MoPt2-type VPt2 in Immm
functional: rVV10
conventional cell volume: 90.84 Å³
number of formula units Z: 2
volume per atom: 15.14 Å³

Ba2Ag2SeTeF2 in P4mm
functional: PBEsol
conventional cell volume (8 atoms): 182.9 Å³
volume per atom: 22.86 Å³

La4Se3S3 in Pmc21
functional: N12
conventional cell volume: 516.0 Å³
number of atoms in the cell: 20

Bi$_{2}$Pt$_{3}$Sb in Cmcm
functional: PBEsol
conventional cell volume (Z = 4): 526.8 Å³

Bi$_{4}$Mg$_{5}$Sr in P$\bar{3}$m1
functional: LDA
conventional cell volume (Z = 1): 284.7 Å³
volume per atom: 28.47 Å³

Ni$_{2}$Pd$_{13}$ in P$\bar{1}$
functional: MEAM (force field)
conventional cell volume: 214.9 Å³
number of atoms in the cell: 15

Mn$_{2}$BiSbO$_{6}$ in R3
functional: PBE
conventional cell volume (hexagonal axes): 382.4 Å³
number of formula units Z: 3
volume per atom: 12.75 Å³

Ti2Ta3VC4 in C2
functional: r2SCAN
conventional cell volume: 246.8 Å³
number of formula units Z: 2
volume per atom: 12.34 Å³

2H-WSe2 in P63/mmc
functional: GFN1-xTB (tight binding)
conventional cell volume (Z = 2): 113.1 Å³
volume per atom: 18.85 Å³

RbOH in Cmc2$_{1}$
functional: r2SCAN+rVV10
conventional cell volume (Z = 4): 182.6 Å³
volume per atom: 15.22 Å³

BeHg$_{2}$PbTe$_{4}$ in R3m
functional: r2SCAN
conventional cell volume (hexagonal axes): 829.8 Å³
number of atoms in the cell: 24

Eu9MgB20O41S2 in P63/m
functional: BLYP
conventional cell volume (Z = 2): 1570 Å³

K3Mo2Cl9 in P63/m
functional: r2SCAN+rVV10
conventional cell volume (28 atoms): 711.5 Å³

MgTlCl$_{3}$ in Pnma
functional: r2SCAN+rVV10
conventional cell volume: 484.8 Å³
number of atoms in the cell: 20
volume per atom: 24.24 Å³

Pb2SnCdTe4 in R-3m
functional: SevenNet-0 (machine-learned potential)
conventional cell volume (hexagonal axes): 791.4 Å³
number of atoms in the cell: 24

Bi$_{7}$Lu$_{8}$SiO$_{32}$ in C2
functional: r2SCANh
conventional cell volume: 1182 Å³
number of atoms in the cell: 96
volume per atom: 12.31 Å³

vacancy-ordered double perovskite Rb2SeBr6 in Fm-3m
functional: HSE06
conventional cell volume: 1244 Å³
number of atoms in the cell: 36

CuNbSe$_{2}$ in P6$_{3}$mc
functional: PET-OMat-S (machine-learned potential)
conventional cell volume (Z = 2): 153.5 Å³

Na$_{2}$Nb$_{4}$O$_{19}$Se$_{4}$ in P$\bar{1}$
functional: r2SCAN
conventional cell volume: 418.8 Å³
number of atoms in the cell: 29

Al$_{3}$NiPt$_{2}$ in P$\bar{4}$m2
functional: LAK
conventional cell volume: 100.8 Å³
number of atoms in the cell: 6

RhNi$_{2}$Zr$_{2}$ in P4/mbm
functional: r2SCAN
conventional cell volume: 155.6 Å³
number of atoms in the cell: 10

zinc-blende InSb in F-43m
functional: SCAN
conventional cell volume (8 atoms): 278.0 Å³

C7H6BFO2 in P-1
functional: r2SCAN+rVV10
conventional cell volume (34 atoms): 317.2 Å³
volume per atom: 9.330 Å³

antifluorite Mg2Sn in Fm-3m
functional: r2SCAN
conventional cell volume: 310.0 Å³
number of formula units Z: 4